Computed values

cubic Ca$_{2}$FeWO$_{6}$ (Fm$\bar{3}$m) / PET-OMat-S (machine-learned potential) / lowest zone-centre optic mode frequency (negative when imaginary) -205.8 1/cm
tetragonal BaScSiF (P4/nmm) / HSE06 / lowest zone-centre optic mode frequency (negative when imaginary) 61.35 1/cm
tetragonal beryllium oxide (P4$_{2}$/mnm), +2% strain along [110], no Poisson relaxation / Tersoff (force field) (remark: doubtful: the cell isn't fully relaxed) / lowest zone-centre optic mode frequency (negative when imaginary) 216.7 1/cm
tetragonal TaPd$_{2}$Au (I4/mmm) / PET-OMat-S (machine-learned potential) / lowest zone-centre optic mode frequency (negative when imaginary) 110.7 1/cm
NbS2 (R-3m), at 1.5 GPa / BEEF-vdW / lowest zone-centre optic mode frequency (negative when imaginary) 212.4 1/cm
orthorhombic Ba$_{2}$SrAu (Amm2) / MACE-MPA-0 (machine-learned potential) / lowest zone-centre optic mode frequency (negative when imaginary) 38.05 1/cm
orthorhombic Ta2NbWRu2 (Cmmm), at 20 GPa / HSE06 / lowest zone-centre optic mode frequency (negative when imaginary) 114.9 1/cm
Na2LaBiS4 (P2/m), +1.5% uniaxial strain along [100], other dimensions held / r²SCAN / lowest zone-centre optic mode frequency (negative when imaginary) 37.51 1/cm / orientationally averaged electronic relative permittivity ε$_{r}$,∞ 5.911 / isotropically averaged refractive index n(λ → ∞) 2.431
cubic Ti$_{4}$BN$_{3}$ (Pm$\bar{3}$m) / LDA / lowest zone-centre optic mode frequency (negative when imaginary) 280.4 1/cm
LiCuAl2Se4 (I-4) / HSE06 / lowest zone-centre optic mode frequency (negative when imaginary) 69.44 1/cm
NiAs-type palladium monotelluride, uniaxial strain ε = -2.25% along [0001] / HSE06 / lowest zone-centre optic mode frequency (negative when imaginary) 70.64 1/cm
rhombohedral Zn$_{3}$MoO$_{6}$ (R3) / PBEsol / lowest zone-centre optic mode frequency (negative when imaginary) 64.48 1/cm / orientationally averaged electronic relative permittivity ε$_{r}$,∞ 6.307 / isotropically averaged refractive index n(λ → ∞) 2.511 / birefringence Δn (n$_{e}$ − n$_{o}$) -0.101